Hf2CaSrO6 (#26)
functional: SevenNet-l3i5 (machine-learned potential)
lowest optical phonon at the zone centre (negative if imaginary): 82.43 cm⁻¹

ZnPt2Sc (#139)
functional: r2SCAN
lowest optical phonon at the zone centre (negative if imaginary): 99.64 cm⁻¹

TiLa2MgO6 (#148)
functional: PBEsol
lowest optical phonon at the zone centre (negative if imaginary): -50.47 cm⁻¹
mean electronic relative permittivity: 5.320
long-wavelength refractive index (mean over directions): 2.307
birefringence (extraordinary less ordinary index): -0.069

Pb2ClF5 (#107)
functional: optPBE-vdW
lowest optical phonon at the zone centre (negative if imaginary): -51.17 cm⁻¹